Q: What does Stillinger-Weber (force field) give for Zn₂CdHgS₄ in P4̄2m?
A: The conventional cell volume is 177.9 Å³ and the number of formula units Z is 1.

Task: estimate the r2SCAN result for InAl₃Te₆ in P1.
Answer: conventional cell volume 338.7 Å³ and number of formula units Z 1

Task: estimate the MACE-MPA-0 (machine-learned potential) result for HfTaGe in Ima2.
Answer: conventional cell volume 215.9 Å³ and number of formula units Z 4

Q: What does BLYP give for ZrNbFe₂ in Amm2?
A: The conventional cell volume (Z = 2) is 126.6 Å³.